Computed values

HSE06 + spin-orbit coupling run on CuBO2 in #122, holes (remark: The holes are so heavy that they may hop rather than move in bands, which the calculation assumes) finished: S (900 K, doping 1e+18 cm⁻³) = 921 μV/K, S (900 K, doping 1e+19 cm⁻³) = 723 μV/K, S (900 K, doping 1e+20 cm⁻³) = 524 μV/K, S (900 K, doping 1e+21 cm⁻³) = 326 μV/K
r²SCAN + spin-orbit coupling run on SrSi7P10 in P1, electrons (remark: The undoped crystal's own electrons and holes change the coefficient by 10 μV/K or more up to 10¹⁸ per cm³ at 900 K, and the second set's often at heavier doping and lower temperature too. Those values hang on the gap, and on giving electrons and holes the same relaxation time. r2SCAN usually makes a gap too narrow. HSE06 gives these bands a gap of 1.36 eV) finished: S (900 K, doping 1e+18 cm⁻³) = -591 μV/K, S (900 K, doping 1e+19 cm⁻³) = -437 μV/K, S (900 K, doping 1e+20 cm⁻³) = -252 μV/K, S (900 K, doping 1e+21 cm⁻³) = -102 μV/K
r²SCAN + spin-orbit coupling run on boron trioxide-II, holes finished: S (900 K, doping 1e+18 cm⁻³) = 870 μV/K, S (900 K, doping 1e+19 cm⁻³) = 671 μV/K, S (900 K, doping 1e+20 cm⁻³) = 473 μV/K, S (900 K, doping 1e+21 cm⁻³) = 275 μV/K
r²SCAN + spin-orbit coupling run on In2Se3 in P-3m1, electrons (remark: The undoped crystal's own electrons and holes change the coefficient by 10 μV/K or more up to 10¹⁸ per cm³ at 300 K, up to 10¹⁹ at 600 K and up to 10²⁰ at 900 K, and the second set's often at heavier doping and lower temperature too. Those values hang on the gap, and on giving electrons and holes the same relaxation time. r2SCAN usually makes a gap too narrow. HSE06 gives these bands a gap of 0.60 eV) finished: S (900 K, doping 1e+18 cm⁻³) = -93 μV/K, S (900 K, doping 1e+19 cm⁻³) = -112 μV/K, S (900 K, doping 1e+20 cm⁻³) = -159 μV/K, S (900 K, doping 1e+21 cm⁻³) = -60 μV/K
HSE06 + spin-orbit coupling run on MgSc2SnO6 in #146, electrons finished: S (900 K, doping 1e+18 cm⁻³) = -557 μV/K, S (900 K, doping 1e+19 cm⁻³) = -360 μV/K, S (900 K, doping 1e+20 cm⁻³) = -176 μV/K
r²SCAN + spin-orbit coupling run on SrZr(AsO4)2 in #12, electrons finished: S (900 K, doping 1e+18 cm⁻³) = -669 μV/K, S (900 K, doping 1e+19 cm⁻³) = -471 μV/K, S (900 K, doping 1e+20 cm⁻³) = -274 μV/K, S (900 K, doping 1e+21 cm⁻³) = -91 μV/K
r²SCAN + spin-orbit coupling run on Sc3IrC4 in #12, holes (remark: The undoped crystal's own electrons and holes change the coefficient by 10 μV/K or more up to 10²¹ per cm³ at 300 K, up to 10²¹ at 600 K and up to 10²¹ at 900 K, and the second set's often at heavier doping and lower temperature too. Those values hang on the overlap, and on giving electrons and holes the same relaxation time. r2SCAN can close a real gap) finished: S (900 K, doping 1e+18 cm⁻³) = 18 μV/K, S (900 K, doping 1e+19 cm⁻³) = 19 μV/K, S (900 K, doping 1e+20 cm⁻³) = 21 μV/K, S (900 K, doping 1e+21 cm⁻³) = 37 μV/K
r²SCAN + spin-orbit coupling run on LaYO2(O2) in #8, electrons finished: S (900 K, doping 1e+18 cm⁻³) = -792 μV/K, S (900 K, doping 1e+19 cm⁻³) = -593 μV/K, S (900 K, doping 1e+20 cm⁻³) = -396 μV/K, S (900 K, doping 1e+21 cm⁻³) = -205 μV/K
r²SCAN + spin-orbit coupling run on Pb3SnTe4 in P4/mmm, electrons (remark: The undoped crystal's own electrons and holes change the coefficient by 10 μV/K or more up to 10¹⁹ per cm³ at 300 K, up to 10¹⁹ at 600 K and up to 10²⁰ at 900 K, and the second set's often at heavier doping and lower temperature too. Those values hang on the gap, and on giving electrons and holes the same relaxation time. r2SCAN usually makes a gap too narrow. HSE06 gives these bands a gap of 0.06 eV) finished: S (900 K, doping 1e+18 cm⁻³) = -15 μV/K, S (900 K, doping 1e+19 cm⁻³) = -45 μV/K, S (900 K, doping 1e+20 cm⁻³) = -136 μV/K
r²SCAN + spin-orbit coupling run on BaAu2SnS4 in C2221, electrons (remark: The undoped crystal's own electrons and holes change the coefficient by 10 μV/K or more up to 10¹⁸ per cm³ at 900 K, and the second set's often at heavier doping and lower temperature too. Those values hang on the gap, and on giving electrons and holes the same relaxation time. r2SCAN usually makes a gap too narrow. HSE06 gives these bands a gap of 1.40 eV) finished: S (900 K, doping 1e+18 cm⁻³) = -515 μV/K, S (900 K, doping 1e+19 cm⁻³) = -341 μV/K, S (900 K, doping 1e+20 cm⁻³) = -166 μV/K, S (900 K, doping 1e+21 cm⁻³) = -58 μV/K
HSE06 + spin-orbit coupling run on GaAlSb2 in R3m, holes finished: S (900 K, doping 1e+18 cm⁻³) = 528 μV/K, S (900 K, doping 1e+19 cm⁻³) = 373 μV/K, S (900 K, doping 1e+20 cm⁻³) = 192 μV/K, S (900 K, doping 1e+21 cm⁻³) = 74 μV/K
r²SCAN + spin-orbit coupling run on LiYMo2O8 (lithium yttrium molybdate) in #2, electrons (remark: The electrons are so heavy that they may hop rather than move in bands, which the calculation assumes) finished: S (900 K, doping 1e+18 cm⁻³) = -839 μV/K, S (900 K, doping 1e+19 cm⁻³) = -641 μV/K, S (900 K, doping 1e+20 cm⁻³) = -442 μV/K, S (900 K, doping 1e+21 cm⁻³) = -241 μV/K
r²SCAN + spin-orbit coupling run on Bi4Ti3O12 in Pc, electrons finished: S (900 K, doping 1e+18 cm⁻³) = -664 μV/K, S (900 K, doping 1e+19 cm⁻³) = -466 μV/K, S (900 K, doping 1e+20 cm⁻³) = -273 μV/K, S (900 K, doping 1e+21 cm⁻³) = -111 μV/K
r²SCAN + spin-orbit coupling run on Mg3BiN in Pm-3m, electrons (remark: The undoped crystal's own electrons and holes change the coefficient by 10 μV/K or more up to 10¹⁸ per cm³ at 900 K, and the second set's often at heavier doping and lower temperature too. Those values hang on the gap, and on giving electrons and holes the same relaxation time. r2SCAN usually makes a gap too narrow. HSE06 gives these bands a gap of 0.80 eV) finished: S (900 K, doping 1e+18 cm⁻³) = -396 μV/K, S (900 K, doping 1e+19 cm⁻³) = -363 μV/K, S (900 K, doping 1e+20 cm⁻³) = -189 μV/K, S (900 K, doping 1e+21 cm⁻³) = -83 μV/K
r²SCAN + spin-orbit coupling run on Na3BiO3 in #217, electrons (remark: The electrons are so heavy that they may hop rather than move in bands, which the calculation assumes) finished: S (900 K, doping 1e+18 cm⁻³) = -774 μV/K, S (900 K, doping 1e+19 cm⁻³) = -576 μV/K, S (900 K, doping 1e+20 cm⁻³) = -377 μV/K, S (900 K, doping 1e+21 cm⁻³) = -175 μV/K
HSE06 + spin-orbit coupling run on stannite Cu2CdSnTe4, electrons finished: S (900 K, doping 1e+18 cm⁻³) = -201 μV/K, S (900 K, doping 1e+19 cm⁻³) = -310 μV/K, S (900 K, doping 1e+20 cm⁻³) = -154 μV/K, S (900 K, doping 1e+21 cm⁻³) = -56 μV/K
HSE06 + spin-orbit coupling run on Rb2PtF6 in P-3m1, holes (remark: The holes are so heavy that they may hop rather than move in bands, which the calculation assumes) finished: S (900 K, doping 1e+18 cm⁻³) = 831 μV/K, S (900 K, doping 1e+19 cm⁻³) = 632 μV/K, S (900 K, doping 1e+20 cm⁻³) = 434 μV/K, S (900 K, doping 1e+21 cm⁻³) = 229 μV/K
HSE06 + spin-orbit coupling run on BaCaMgAs2 in Cmc21, electrons finished: S (900 K, doping 1e+18 cm⁻³) = -548 μV/K, S (900 K, doping 1e+19 cm⁻³) = -353 μV/K, S (900 K, doping 1e+20 cm⁻³) = -178 μV/K, S (900 K, doping 1e+21 cm⁻³) = -84 μV/K
HSE06 + spin-orbit coupling run on AgCdAlTe3 in #8, holes finished: S (900 K, doping 1e+18 cm⁻³) = 623 μV/K, S (900 K, doping 1e+19 cm⁻³) = 426 μV/K, S (900 K, doping 1e+20 cm⁻³) = 234 μV/K, S (900 K, doping 1e+21 cm⁻³) = 72 μV/K
r²SCAN + spin-orbit coupling run on Bi2MoO6 in Pca21, electrons finished: S (900 K, doping 1e+18 cm⁻³) = -733 μV/K, S (900 K, doping 1e+19 cm⁻³) = -535 μV/K, S (900 K, doping 1e+20 cm⁻³) = -337 μV/K, S (900 K, doping 1e+21 cm⁻³) = -145 μV/K
r²SCAN + spin-orbit coupling run on ZrTe in P-6m2, holes (remark: The undoped crystal's own electrons and holes change the coefficient by 10 μV/K or more up to 10²⁰ per cm³ at 300 K, up to 10²⁰ at 600 K and up to 10²¹ at 900 K, and the second set's often at heavier doping and lower temperature too. Those values hang on the overlap, and on giving electrons and holes the same relaxation time. r2SCAN can close a real gap. HSE06 gives these bands no gap) finished: S (900 K, doping 1e+18 cm⁻³) = 26 μV/K, S (900 K, doping 1e+19 cm⁻³) = 27 μV/K, S (900 K, doping 1e+20 cm⁻³) = 39 μV/K, S (900 K, doping 1e+21 cm⁻³) = 74 μV/K
r²SCAN + spin-orbit coupling run on ZnRh2Se4 in #227, holes (remark: The undoped crystal's own electrons and holes change the coefficient by 10 μV/K or more up to 10¹⁹ per cm³ at 600 K and up to 10²⁰ at 900 K, and the second set's often at heavier doping and lower temperature too. Those values, of which some even have their sign reversed, hang on the gap, and on giving electrons and holes the same relaxation time. r2SCAN usually makes a gap too narrow. HSE06 gives these bands a gap of 1.17 eV) finished: S (900 K, doping 1e+18 cm⁻³) = -323 μV/K, S (900 K, doping 1e+19 cm⁻³) = -263 μV/K, S (900 K, doping 1e+20 cm⁻³) = 272 μV/K, S (900 K, doping 1e+21 cm⁻³) = 205 μV/K
HSE06 + spin-orbit coupling run on SiTe2 (silicon ditelluride) in #14, electrons finished: S (900 K, doping 1e+18 cm⁻³) = -605 μV/K, S (900 K, doping 1e+19 cm⁻³) = -410 μV/K, S (900 K, doping 1e+20 cm⁻³) = -221 μV/K, S (900 K, doping 1e+21 cm⁻³) = -78 μV/K
HSE06 + spin-orbit coupling run on Rb4OBr2 in #139, holes finished: S (900 K, doping 1e+18 cm⁻³) = 784 μV/K, S (900 K, doping 1e+19 cm⁻³) = 585 μV/K, S (900 K, doping 1e+20 cm⁻³) = 386 μV/K, S (900 K, doping 1e+21 cm⁻³) = 186 μV/K
r²SCAN + spin-orbit coupling run on zinc-blende magnesium selenide, holes finished: S (900 K, doping 1e+18 cm⁻³) = 785 μV/K, S (900 K, doping 1e+19 cm⁻³) = 587 μV/K, S (900 K, doping 1e+20 cm⁻³) = 391 μV/K, S (900 K, doping 1e+21 cm⁻³) = 210 μV/K
r²SCAN + spin-orbit coupling run on Cd4Te3Se in #160, electrons (remark: The undoped crystal's own electrons and holes change the coefficient by 10 μV/K or more up to 10¹⁸ per cm³ at 900 K, and the second set's often at heavier doping and lower temperature too. Those values hang on the gap, and on giving electrons and holes the same relaxation time. r2SCAN usually makes a gap too narrow. HSE06 gives these bands a gap of 0.91 eV) finished: S (900 K, doping 1e+18 cm⁻³) = -308 μV/K, S (900 K, doping 1e+19 cm⁻³) = -177 μV/K, S (900 K, doping 1e+20 cm⁻³) = -65 μV/K
r²SCAN + spin-orbit coupling run on AlN in F-43m, electrons finished: S (900 K, doping 1e+18 cm⁻³) = -607 μV/K, S (900 K, doping 1e+19 cm⁻³) = -410 μV/K, S (900 K, doping 1e+20 cm⁻³) = -219 μV/K, S (900 K, doping 1e+21 cm⁻³) = -72 μV/K
r²SCAN + spin-orbit coupling run on YSc3S6 in #11, holes (remark: The undoped crystal's own electrons and holes change the coefficient by 10 μV/K or more up to 10¹⁸ per cm³ at 900 K, and the second set's often at heavier doping and lower temperature too. Those values hang on the gap, and on giving electrons and holes the same relaxation time. r2SCAN usually makes a gap too narrow. HSE06 gives these bands a gap of 1.55 eV) finished: S (900 K, doping 1e+18 cm⁻³) = 566 μV/K, S (900 K, doping 1e+19 cm⁻³) = 407 μV/K, S (900 K, doping 1e+20 cm⁻³) = 214 μV/K, S (900 K, doping 1e+21 cm⁻³) = 60 μV/K
HSE06 + spin-orbit coupling run on Si2Te in Cmcm, electrons finished: S (900 K, doping 1e+18 cm⁻³) = -24 μV/K, S (900 K, doping 1e+19 cm⁻³) = -42 μV/K, S (900 K, doping 1e+20 cm⁻³) = -147 μV/K, S (900 K, doping 1e+21 cm⁻³) = -113 μV/K
HSE06 hybrid DFT run on NaHoSe2 in #166, holes finished: S (900 K, doping 1e+18 cm⁻³) = 716 μV/K, S (900 K, doping 1e+19 cm⁻³) = 518 μV/K, S (900 K, doping 1e+20 cm⁻³) = 324 μV/K, S (900 K, doping 1e+21 cm⁻³) = 150 μV/K
HSE06 + spin-orbit coupling run on BaLaAlO4 in #19, electrons finished: S (900 K, doping 1e+18 cm⁻³) = -762 μV/K, S (900 K, doping 1e+19 cm⁻³) = -563 μV/K, S (900 K, doping 1e+20 cm⁻³) = -366 μV/K, S (900 K, doping 1e+21 cm⁻³) = -179 μV/K
r²SCAN + spin-orbit coupling run on SbO(PO4) in #15, holes finished: S (900 K, doping 1e+18 cm⁻³) = 862 μV/K, S (900 K, doping 1e+19 cm⁻³) = 663 μV/K, S (900 K, doping 1e+20 cm⁻³) = 465 μV/K, S (900 K, doping 1e+21 cm⁻³) = 268 μV/K